{"formula": "Cu6FeGeS8", "sg": "F-43m", "xc": "DFT-r2SCAN", "field gradient Vzz (Cu) [×10²¹ V/m²]": -0.92, "field gradient's asymmetry (Cu)": 0.16, "quadrupole coupling size (Cu) [MHz]": 4.91, "highest NQR line (Cu) [MHz]": 2.47, "field gradient Vzz (Fe) [×10²¹ V/m²]": 0.00, "field gradient Vzz (Ge) [×10²¹ V/m²]": 0.00}
{"formula": "ZnAlAsS", "sg": "R3m", "case": "Si on the Al site (Si_Al)", "xc": "DD-RSH-CAM", "transition level above valence band (+1/0) [eV]": 2.61, "transition level below conduction band (+1/0) [eV]": 0.03}
{"formula": "C16H12Br2F2S2", "sg": "P-1", "xc": "r2SCAN+rVV10", "mean electron effective mass [m_e]": 1.40}
{"formula": "Ba3Rh2MoO9", "sg": "P63/mmc", "xc": "DFT-HSE06", "calculated band gap [eV]": 2.41}
{"formula": "BaMg(CO3)2", "sg": "R-3c", "case": "O vacancy, in the growth that favours it most", "xc": "r2SCAN with HSE06 band edges", "formation energy with Fermi level at valence band top (charge +2) [eV]": -3.06, "formation energy with Fermi level at valence band top (charge +1) [eV]": -0.21, "formation energy with Fermi level at valence band top (charge 0) [eV]": 2.31, "formation energy with Fermi level at valence band top (charge -1) [eV]": 7.59, "formation energy with Fermi level at valence band top (charge -2) [eV]": 13.79}
{"formula": "Fe2TeS3", "sg": "Pm", "xc": "DFT-r2SCAN", "calculated band gap with spin-orbit coupling [eV]": 0.00}
{"formula": "Pm-3n V3Sb(100) on Fm-3m TbN(100)", "xc": "r2SCAN+rVV10", "remark": "this method failed a lab check: work of separation", "work of separation [J/m²]": 2.49}
{"formula": "S-Ge glass (23 at.% Ge, balance S)", "xc": "r2SCAN with HSE06's shift", "remark": "a learned potential made the glass", "refractive index at 1550 nm": 2.051}
{"formula": "Cu4Zn3Ga2", "sg": "R-3m", "xc": "r2SCAN+rVV10", "calculated band gap [eV]": 0.00}
{"formula": "Sr2Fe(CO3)F5", "sg": "P2_1/c", "xc": "r2SCAN+U", "mean Bader charge (Sr) [e]": 1.74, "mean Bader charge (Fe) [e]": 2.10, "mean Bader charge (C) [e]": 2.37, "mean Bader charge (O) [e]": -1.31, "mean Bader charge (F) [e]": -0.80}
{"formula": "HfZrAuN", "sg": "Cmcm", "xc": "DFT-r2SCAN", "plasma frequency [eV]": 3.26, "rms Fermi velocity [×10⁵ m/s]": 5.17, "resistivity times mean free path [×10⁻¹⁶ Ω m²]": 25.1, "lowest plasma frequency [eV]": 2.49, "highest plasma frequency [eV]": 3.93, "resistivity times mean free path along best axis [×10⁻¹⁶ Ω m²]": 17.9}
{"formula": "Sn3GeSe8", "sg": "P-3m1", "xc": "r2SCAN+rVV10", "formation energy [eV/atom]": -0.36}
{"formula": "Ti4N3", "sg": "I4/mmm", "case": "neutral N vacancy (site 1 of 2), 35-atom cell", "xc": "HSE12", "density of states within about 0.4 eV of the Fermi level [states/eV per atom]": 0.385}
{"formula": "Mg2NiPd", "sg": "Fm-3m", "xc": "DFT-r2SCAN", "site moments (Ni) [μB]": 0.25, "site moments (Pd) [μB]": 0.05}
{"formula": "Sr2CoO2Cl2", "sg": "I4/mmm", "case": "at 300 kelvin", "xc": "r2SCAN+U", "frequency below which heat is carried in 100 nm grains (50%) [cm-1]": 82, "frequency below which heat is carried in 100 nm grains (90%) [cm-1]": 277}
{"formula": "Y2Sc3Ni2", "sg": "C2/m", "xc": "DFT-r2SCAN", "formation energy [eV/atom]": -0.20}